DFT results

Formula & Space group & Method & Unit cell volume [Å³] & Number of atoms in the cell \\
\hline
BaPtAs$_2$ & P2/m, #10 & BEEF-vdW & 105.7 & 4 \\